Simulation summary

Sn2GeSi (space group I-42d) by HSE06+D3 => volume of the unit cell 429.9 Å³, number of formula units Z 4
MnNi (space group P4/mmm) by revPBE+D3 => volume of the conventional unit cell 22.48 Å³, number of formula units Z 1, volume per atom 11.24 Å³
As6Ge3S (space group #8) by r²SCAN+rVV10 => unit-cell volume (40 atoms) 1002 Å³
Ni6Pt3TaTi2 (space group #25) by LDA => conventional cell volume (12 atoms) 149.4 Å³, volume per atom 12.45 Å³
InPt2U (space group #225) by MS0 (remark: not the ground state) => volume of the conventional unit cell 303.2 Å³, number of formula units Z 4
Bi2CrO6Zn (space group #8) by r²SCAN+U => unit cell volume (20 atoms) 257.0 Å³
AuCo2CuSn4 (space group #164) by SG4 => unit cell volume (Z = 1) 144.4 Å³, volume per atom 18.05 Å³
Ca2In3GaTe8 (space group Pm) by HSE06 => unit cell volume 474.7 Å³, number of atoms in the cell 14
ordered Ba1.5Sr0.25Ca1.25Mg (space group #12) by r²SCAN => conventional cell volume 1469 Å³, number of atoms in the cell 32
WB2 (tungsten diboride) (space group #166) by r²SCAN => unit cell volume (hexagonal axes) 336.2 Å³, number of atoms in the cell 36
AgBa2CuP2 (space group #187) by HSE06 => volume of the conventional unit cell (6 atoms) 149.9 Å³
TiVO4 (space group Cmmm) by vdW-DF2 => cell volume (12 atoms) 130.3 Å³
GaAl4N2P3 (space group I-4m2) by TM => unit cell volume 311.2 Å³, number of formula units Z 2
AlAs2Ga3PSb (space group #6) by optB88-vdW => volume of the unit cell 196.1 Å³, number of formula units Z 1, volume per atom 24.51 Å³
ordered Hf0.5Zr0.5SnO4 (space group #6) by PET-OMat-S (machine-learned potential) => unit cell volume 228.9 Å³, number of atoms in the cell 12, volume per atom 19.07 Å³
rhombohedral perovskite cesium germanium iodide by BEEF-vdW => volume of the unit cell (hexagonal axes) 729.1 Å³, number of formula units Z 3, volume per atom 48.61 Å³